DFT results

compound  symmetry  functional  result
La2MoO6  I-42m  r2SCAN meta-GGA  cell volume 298.1 Å³; number of formula units Z 2; volume per atom 16.56 Å³
Rb$_2$TaNbO$_6$  #123  DFT (PBE)  cell volume V 134.8 Å³; number of formula units Z 1; volume per atom 13.48 Å³
TlNbO$_4$  #13  DFT (PBEsol)  unit cell volume 153.3 Å³; number of formula units Z 2; volume per atom 12.77 Å³
Mg$_3$IrFeO$_6$  #167  PBE+U  cell volume (hexagonal axes, 66 atoms) 707.5 Å³